{"compound": "CdZnTeSe", "space_group": "I212121", "method": "r2SCAN and r2SCAN+rVV10", "remark": "signs depend on the cell's orientation", "electronic part of the linear electro-optic coefficient r63 [pm/V]": 3.20, "electronic part of the linear electro-optic coefficient r41 [pm/V]": 3.25, "electronic part of the linear electro-optic coefficient r52 [pm/V]": 3.27}
{"compound": "anhydrous copper nitroprusside (FeCuC5N6O)", "system": "(110) biaxial strain, ε = -0.8%", "method": "MACE-MPA-0 (machine-learned potential)", "cell volume per atom [Å³ per atom]": 19.7}
{"compound": "CsAgPb2F8", "space_group": "P2/m", "method": "HSE06", "maximum absolute local magnetic moment on Ag (atomic-sphere integration) [μB]": 0.54, "maximum absolute local magnetic moment on F (atomic-sphere integration) [μB]": 0.12}
{"compound": "BaZnSn3", "space_group": "I4mm", "method": "r2SCAN", "ε_2^inter(0.5 eV)": 41, "ε_2^inter(0.75 eV)": 15, "ε_2^inter(1 eV)": 11, "ε_2^inter(1.25 eV)": 10, "ε_2^inter(1.5 eV)": 18, "ε_2^inter(2 eV)": 23}